First-principles data

orthorhombic lanthanum gallate, at 300 K / r²SCAN / frequency below which phonons contribute 50% of κL 60 cm⁻¹ / frequency below which phonons contribute 90% of κL 309 cm⁻¹
RbCdBiI6 (P312), at 3 GPa / r²SCAN / average electronic part of the relative permittivity 4.762 / long-wavelength index of refraction (isotropic average) 2.182 / extraordinary minus ordinary refractive index -0.138
TmLiK₂Cl₆ (P2₁/c) / r²SCAN+rVV10 (remark: 4f levels left out) / energy above the hull (EAH) 6 meV/atom / ρ_calc 3.07 g/cm^3
IrRu₄V₅ (P4/mmm) / r²SCAN / maximum ρλ over the transport axes 24.2 ×10⁻¹⁶ Ω m² / current spin polarisation P 8 %
CuAuPtSc (Pmmm), +2.25% biaxial strain in the (001) plane / HSE12s / calculated E_gap 0.00 eV
KGa2Mo6N9 (P-6c2) / r²SCAN / ρ_calc 6.74 g/cm^3 / cohesive energy of the solid 5.14 eV per atom / density of states at the Fermi energy 0.11 per eV per atom
Bi₃O₂S₃ (I4/mmm), carbon replacing oxygen (C_O) / r²SCAN+rVV10 with HSE06 band edges (remark: further charges may be stable) / (+4/−2) level relative to the valence band maximum 0.73 eV
Ni₈SiB₂ (C2/m) / r²SCAN / maximum ρλ over the transport axes 13.5 ×10⁻¹⁶ Ω m²